Simulation summary

- orthorhombic Ba4FeTi2O10 [Cmce, no. 64], at T = 600 K: r²SCAN+U κL ∥ a (within one 100 nm grain) 1.3 W/(m K), intragranular κ_lat along the b axis (grain size 100 nm) 0.91 W/(m K), phonon thermal conductivity in the c direction inside one 100 nm grain 1.4 W/(m K)
- Th2PON [P3m1], at 300 K: DFT-r2SCAN κL ∥ a (within one 100 nm grain) 8.3 W/(m K), intragranular κ_lat along the b axis (grain size 100 nm) 8.3 W/(m K), phonon thermal conductivity in the c direction inside one 100 nm grain 5.2 W/(m K)
- monoclinic YMoN3 [C2/c, no. 15], at T = 600 K: DFT-r2SCAN κL ∥ a (within one 100 nm grain) 2.3 W/(m K), intragranular κ_lat along the b axis (grain size 100 nm) 1.9 W/(m K), phonon thermal conductivity in the c direction inside one 100 nm grain 3.8 W/(m K)
- orthorhombic YMoB4 [Pbam, no. 55], at T = 300 K: DFT-r2SCAN κL ∥ a (within one 100 nm grain) 16 W/(m K), intragranular κ_lat along the b axis (grain size 100 nm) 12 W/(m K), phonon thermal conductivity in the c direction inside one 100 nm grain 15 W/(m K)
- orthorhombic K3LiSi4 [Pnma, no. 62], at T = 300 K: DFT-r2SCAN κL ∥ a (within one 100 nm grain) 0.53 W/(m K), intragranular κ_lat along the b axis (grain size 100 nm) 0.55 W/(m K), phonon thermal conductivity in the c direction inside one 100 nm grain 0.48 W/(m K)
- rhombohedral MnHfO3 [R-3, no. 148], at T = 300 K: r²SCAN+U κL ∥ a (within one 100 nm grain) 4.0 W/(m K), intragranular κ_lat along the b axis (grain size 100 nm) 4.0 W/(m K), phonon thermal conductivity in the c direction inside one 100 nm grain 3.2 W/(m K)
- MgCdS2 [R3m], at 300 K: DFT-r2SCAN κL ∥ a (within one 100 nm grain) 8.9 W/(m K), intragranular κ_lat along the b axis (grain size 100 nm) 8.9 W/(m K), phonon thermal conductivity in the c direction inside one 100 nm grain 3.7 W/(m K)
- orthorhombic CsGdSiS4 [P212121, no. 19], at T = 600 K: r²SCAN+rVV10 κL ∥ a (within one 100 nm grain) 0.52 W/(m K), intragranular κ_lat along the b axis (grain size 100 nm) 0.74 W/(m K), phonon thermal conductivity in the c direction inside one 100 nm grain 0.28 W/(m K)
- CuZnPtO4 [Imma], at 600 K: DFT-r2SCAN κL ∥ a (within one 100 nm grain) 6.3 W/(m K), intragranular κ_lat along the b axis (grain size 100 nm) 11 W/(m K), phonon thermal conductivity in the c direction inside one 100 nm grain 4.9 W/(m K)
- rhombohedral Ba3InRhO6 [R-3c, no. 167], at T = 600 K: DFT-r2SCAN κL ∥ a (within one 100 nm grain) 1.9 W/(m K), intragranular κ_lat along the b axis (grain size 100 nm) 1.9 W/(m K), phonon thermal conductivity in the c direction inside one 100 nm grain 3.5 W/(m K)
- tetragonal AgHgF4 [I4/mcm, no. 140], at T = 300 K: DFT-r2SCAN κL ∥ a (within one 100 nm grain) 1.6 W/(m K), intragranular κ_lat along the b axis (grain size 100 nm) 1.6 W/(m K), phonon thermal conductivity in the c direction inside one 100 nm grain 1.9 W/(m K)
- monoclinic Zn2Si2SbAs3 [C2, no. 5], at T = 300 K: DFT-r2SCAN κL ∥ a (within one 100 nm grain) 5.7 W/(m K), intragranular κ_lat along the b axis (grain size 100 nm) 6.4 W/(m K), phonon thermal conductivity in the c direction inside one 100 nm grain 6.7 W/(m K)
- Ca3La3(BO3)5 [P63mc], at 600 K: DFT-r2SCAN κL ∥ a (within one 100 nm grain) 1.2 W/(m K), intragranular κ_lat along the b axis (grain size 100 nm) 1.2 W/(m K), phonon thermal conductivity in the c direction inside one 100 nm grain 1.3 W/(m K)
- monoclinic SrBOF3 [P21/c, no. 14], at T = 300 K: DFT-r2SCAN κL ∥ a (within one 100 nm grain) 1.5 W/(m K), intragranular κ_lat along the b axis (grain size 100 nm) 1.1 W/(m K), phonon thermal conductivity in the c direction inside one 100 nm grain 3.3 W/(m K)
- tetragonal Ti2Ni2AlSb [I-42d, no. 122], at T = 300 K: DFT-r2SCAN κL ∥ a (within one 100 nm grain) 7.1 W/(m K), intragranular κ_lat along the b axis (grain size 100 nm) 7.1 W/(m K), phonon thermal conductivity in the c direction inside one 100 nm grain 6.2 W/(m K)
- BaPdSe2 [Cmcm], at 300 K: r²SCAN+rVV10 κL ∥ a (within one 100 nm grain) 1.1 W/(m K), intragranular κ_lat along the b axis (grain size 100 nm) 1.1 W/(m K), phonon thermal conductivity in the c direction inside one 100 nm grain 1.5 W/(m K)
- Sr2CaTe3 [Immm], at 600 K: r²SCAN+rVV10 κL ∥ a (within one 100 nm grain) 2.4 W/(m K), intragranular κ_lat along the b axis (grain size 100 nm) 2.7 W/(m K), phonon thermal conductivity in the c direction inside one 100 nm grain 2.2 W/(m K)
- orthorhombic Li3BS3 [Pnma, no. 62], at T = 300 K: DFT-r2SCAN κL ∥ a (within one 100 nm grain) 2.4 W/(m K), intragranular κ_lat along the b axis (grain size 100 nm) 1.9 W/(m K), phonon thermal conductivity in the c direction inside one 100 nm grain 2.2 W/(m K)